Simulation summary

Calculations on electrons in terbium tungsten boride (Tb3WB7) [Cmcm] with r2SCAN+SOC (remark: The undoped crystal's own electrons and holes change the coefficient by 10 μV/K or more up to 10²¹ per cm³ at 300 K, up to 10²¹ at 600 K and up to 10²¹ at 900 K, and the second set's often at heavier doping and lower temperature too. Those values hang on the overlap, and on giving electrons and holes the same relaxation time. r2SCAN can close a real gap. In the DFT code and without spin-orbit coupling, HSE06 gives these bands no gap) yield a highest power factor normalised by the relaxation time at 300 K of 5.8 ×10¹⁰ W/(m K² s), a highest power factor normalised by the relaxation time at 600 K of 8.8 ×10¹⁰ W/(m K² s) and a highest power factor normalised by the relaxation time at 900 K of 5.4 ×10¹⁰ W/(m K² s). With r2SCAN+SOC, we obtain for holes in lutetium copper oxide (LuCuO2) [R-3m] a highest power factor normalised by the relaxation time at 300 K of 43 ×10¹⁰ W/(m K² s), a highest power factor normalised by the relaxation time at 600 K of 62 ×10¹⁰ W/(m K² s) and a highest power factor normalised by the relaxation time at 900 K of 70 ×10¹⁰ W/(m K² s). Calculations on ordered AgBSe0.5S1.5 [C2] with r2SCAN yield an average vibrational frequency of the silver atoms of 76 cm⁻¹, an average vibrational frequency of the boron atoms of 533 cm⁻¹, an average vibrational frequency of the selenium atoms of 169 cm⁻¹ and an average vibrational frequency of the sulfur atoms of 298 cm⁻¹. With r2SCAN+rVV10, we obtain for Bi1 C1 La2 Y1 [P4/mmm] a real part ε1 of the complex permittivity for 633 nm light of 1.6 and an imaginary dielectric function ε2(633 nm) of 6.4. Calculations on the V-Cr-Al compound VCrAl [C2/m] with r2SCAN yield a cohesive energy (E_coh) of 4.11 eV per atom and a density of 5.09 g cm⁻³. Calculations on Ti4GeSb7 [Pm] with r2SCAN yield a N(EF) of 0.36 per eV per atom. With r2SCAN, we obtain for Al(Rh) in L12 NbRh3 (16.7% Al) a doped-site bond distance d_avg, averaged over the 12 nearest neighbours of 2.747 Å and a relative change in volume per atom of 1.149 %. With PBEsol, we obtain for MgZrAuAg [F-43m] a density of states within about 0.2 eV of the Fermi energy of 0.447 states/eV per atom, a mean carrier speed at the Fermi energy of 5.037 10⁵ m/s, a Hill shear modulus of 38.75 GPa, a Hill-averaged Young's modulus of 104.8 GPa, a C11 of 144.2 GPa and a C12 of 104.4 GPa.